DFT results

* LaFeIrGe2 [I-4m2]: r2SCAN largest on-site spin moment (sphere-integrated) 2.90 Bohr magnetons
* Pb1 S2 Sn1 [R-3m, no. 166], +1% biaxial strain in the (0001) plane: PBEsol E(ε) − E(0) 1.183 meV per atom, average of the two in-plane principal stresses (tension taken as positive) 0.813 GPa